DFT results

crystal & space group & theory & result \\
\hline
Sc$_{11}$Ir$_{4}$Ga$_{9}$ & Cmmm, #65 & r²SCAN & average Bader volume per Sc atom 11.5 Å^3; average Bader volume per Ir atom 24.8 Å^3; average Bader volume per Ga atom 23.7 Å^3 \\
C$_{14}$H$_{13}$BrN$_{2}$O$_{2}$S & P$\bar{1}$, #2 & r2SCAN+rVV10 & average Bader volume per C atom 10.7 Å^3; average Bader volume per H atom 6.3 Å^3; average Bader volume per O atom 17.5 Å^3; average Bader volume per N atom 13.3 Å^3; average Bader volume per S atom 5.7 Å^3; average Bader volume per Br atom 36.7 Å^3 \\